According to GGA-PBEsol, cubic B4AsN3 (No. 215) has a highest Gamma-point phonon wavenumber of the calculated cell of 1138 1/cm and an excess enthalpy over a mechanical mixture of F-43m BN and F-43m BAs of 671.8 meV/atom.
According to r²SCAN, hexagonal Pr2Co2I (No. 194) (remark: 4f levels left out) has a calculated band gap of 0.00 eV.
At the r²SCAN level, trigonal ordered K0.5Li0.5AlSb (No. 156) shows a crystal density of 3.42 g/cm³, an E_hull (compound itself excluded from the hull) of 53 meV/atom and an atomisation energy per atom of 2.89 eV atom⁻¹.
At the GGA-PBE level, cubic AgF4 (No. 229) shows a highest magnetic moment on any atom of 0.10 Bohr magnetons, a volume magnetization μ_0M of 0.04 T, a magnitude of the spin polarisation P at the Fermi energy of 81 % and an energy change from FM to the most stable non-FM ordering of 5 meV per magnetic atom.
At the GGA-PBEsol level, tetragonal Hf2Ti2VN5 (No. 139) ((001) plane strained biaxially by -1%) shows a (001) out-of-plane strain of 0.426 %.
At the GGA-PBEsol level, hexagonal Li2CuAs (No. 194) (using the Li2CuP cell parameters) shows a density of states N(E) averaged over approximately E_F ± 0.2 eV of 0.089 states/eV per atom.
According to GGA-PBEsol, α-lithium aluminate ((11-20) plane strained biaxially by -0.8%) has a calculated band gap of 6.44 eV.
According to WC, tetragonal PbSi9 (No. 82) (strained +1.8% in shear between [110] and [001]) (remark: doubtful) has an electron band mass of 0.26 m0.